DFT results

La3MgPt2AuIn2 (space group Amm2)
functional: r²SCAN
absorptive part of the interband relative permittivity at 0.5 eV: 67
absorptive part of the interband relative permittivity at 0.75 eV: 33
absorptive part of the interband relative permittivity at 1 eV: 26
absorptive part of the interband relative permittivity at 1.25 eV: 30
absorptive part of the interband relative permittivity at 1.5 eV: 29
absorptive part of the interband relative permittivity at 2 eV: 17

CrFe2Ni (space group Cmm2)
functional: r²SCAN
absorptive part of the interband relative permittivity at 3 eV: 21
absorptive part of the interband relative permittivity at 5 eV: 6.8

CuNiYLa (space group F-43m, No. 216)
functional: r²SCAN
absorptive part of the interband relative permittivity at 0.5 eV: 92
absorptive part of the interband relative permittivity at 0.75 eV: 28
absorptive part of the interband relative permittivity at 1 eV: 18
absorptive part of the interband relative permittivity at 1.25 eV: 14
absorptive part of the interband relative permittivity at 1.5 eV: 13
absorptive part of the interband relative permittivity at 2 eV: 13

Al5Si (space group Cm, No. 8)
functional: r²SCAN
absorptive part of the interband relative permittivity at 0.5 eV: 267
absorptive part of the interband relative permittivity at 0.75 eV: 162
absorptive part of the interband relative permittivity at 1 eV: 97
absorptive part of the interband relative permittivity at 1.25 eV: 75
absorptive part of the interband relative permittivity at 1.5 eV: 43
absorptive part of the interband relative permittivity at 2 eV: 18

Ir2RuMn (space group I4/mmm, No. 139)
functional: r²SCAN
absorptive part of the interband relative permittivity at 3 eV: 29
absorptive part of the interband relative permittivity at 5 eV: 7.7

ZnAgRh2Ba4 (space group P-6m2, No. 187)
functional: r2SCAN+rVV10
absorptive part of the interband relative permittivity at 3 eV: 6.7
absorptive part of the interband relative permittivity at 5 eV: 2.3

CaEuTe2 (space group R-3m)
functional: r2SCAN+rVV10
absorptive part of the interband relative permittivity at 0.5 eV: 3.6
absorptive part of the interband relative permittivity at 0.75 eV: 2.5
absorptive part of the interband relative permittivity at 1 eV: 2.0
absorptive part of the interband relative permittivity at 1.25 eV: 1.7
absorptive part of the interband relative permittivity at 1.5 eV: 1.6
absorptive part of the interband relative permittivity at 2 eV: 0.79

MgLa2Si2 (space group P4/mbm, No. 127)
functional: r²SCAN
absorptive part of the interband relative permittivity at 0.5 eV: 14
absorptive part of the interband relative permittivity at 0.75 eV: 14
absorptive part of the interband relative permittivity at 1 eV: 13
absorptive part of the interband relative permittivity at 1.25 eV: 15
absorptive part of the interband relative permittivity at 1.5 eV: 18
absorptive part of the interband relative permittivity at 2 eV: 24